{"formula": "monoclinic CaMn5I12", "sg": "C2/m", "xc": "r²SCAN+U+rVV10", "unit cell volume (36 atoms) [Å³]": 1260, "volume per atom [Å³]": 34.99}
{"formula": "TaNi3Al2", "sg": "P4/mmm", "xc": "r2SCAN meta-GGA", "unit cell volume [Å³]": 74.82, "number of formula units Z": 1}
{"formula": "monoclinic Pb5Sn5S6Te4", "sg": "Cm", "xc": "DFT (PBEsol)", "unit cell volume [Å³]": 1118, "number of atoms in the cell": 40}
{"formula": "Ni5SiO8", "sg": "P-31m", "xc": "r²SCAN+U", "unit cell volume [Å³]": 293.7, "number of formula units Z": 2, "volume per atom [Å³]": 10.49}
{"formula": "PbSi5C3Ge3", "sg": "Pm", "xc": "PET-OMat-S (machine-learned potential)", "unit cell volume (Z = 1) [Å³]": 199.2}
{"formula": "rhombohedral GeSnC2", "sg": "R3m", "xc": "DFT-LDA", "unit cell volume (hexagonal axes) [Å³]": 161.3, "number of atoms in the cell": 12}
{"formula": "tetragonal WRuCo2", "sg": "P4/mmm", "xc": "HSE12s", "unit cell volume (4 atoms) [Å³]": 48.03}
{"formula": "Pb4SnTe5", "sg": "R-3m", "xc": "PET-MAD-S 1.6 (machine-learned potential)", "unit cell volume (hexagonal axes, Z = 3) [Å³]": 1039, "volume per atom [Å³]": 34.65}
{"formula": "orthorhombic La4Zn4Si3Ge", "sg": "Imm2", "xc": "DFT (PBEsol)", "unit cell volume (24 atoms) [Å³]": 524.8, "volume per atom [Å³]": 21.87}
{"formula": "zinc-blende InP", "sg": "F-43m", "xc": "DFT (PBEsol)", "unit cell volume [Å³]": 202.6, "number of formula units Z": 4}
{"formula": "hexagonal TiVC2", "sg": "P6_3/mmc", "xc": "r2SCAN meta-GGA", "unit cell volume (Z = 2) [Å³]": 75.81}
{"formula": "monoclinic In3Ga3Sb2As4", "sg": "Cm", "xc": "DFT (PBEsol)", "unit cell volume [Å³]": 656.5, "number of atoms in the cell": 24}
{"formula": "cubic NbVMo2", "sg": "Fm-3m", "xc": "DFT (PBEsol)", "unit cell volume (16 atoms) [Å³]": 242.9}
{"formula": "hexagonal Ti4AgSiN2", "sg": "P-6m2", "xc": "HSE12s+SOC", "unit cell volume (Z = 1) [Å³]": 101.6, "volume per atom [Å³]": 12.69}
{"formula": "tetragonal MgTiZn", "sg": "P4/nmm", "xc": "HSE06 hybrid DFT", "unit cell volume [Å³]": 106.1, "number of atoms in the cell": 6}
{"formula": "CuAu-ordered Ga2AsP", "xc": "PBEsol+D3", "unit cell volume [Å³]": 85.45, "number of formula units Z": 1}
{"formula": "orthorhombic potassium cuprate(III)", "sg": "Cmcm", "xc": "DFT (PBE)", "unit cell volume [Å³]": 293.4, "number of atoms in the cell": 16}
{"formula": "delta-yttrium sulfide", "sg": "P2_1/m", "xc": "DFT (PBE)", "unit cell volume [Å³]": 720.6, "number of atoms in the cell": 30}
{"formula": "La3ThPSe5", "sg": "P21/m", "xc": "r²SCAN+rVV10", "unit cell volume (20 atoms) [Å³]": 545.2, "volume per atom [Å³]": 27.26}
{"formula": "Ga2Al4P3As3", "sg": "P3m1", "xc": "r2SCAN meta-GGA", "unit cell volume [Å³]": 259.1, "number of formula units Z": 1}
{"formula": "cubic Rb4TiSe4", "sg": "P-43m", "xc": "r2SCAN meta-GGA", "unit cell volume (Z = 1) [Å³]": 327.7}
{"formula": "tetragonal Ca2Pt4CuP3", "sg": "P-4m2", "xc": "r2SCAN meta-GGA", "unit cell volume (10 atoms) [Å³]": 170.9, "volume per atom [Å³]": 17.09}
{"formula": "rhombohedral YScGa2O6", "sg": "R3", "xc": "revPBE", "unit cell volume (hexagonal axes, Z = 3) [Å³]": 356.5}
{"formula": "tetragonal Sr2ZrSnO6", "sg": "I4/m", "xc": "r2SCAN meta-GGA", "unit cell volume (Z = 2) [Å³]": 272.9}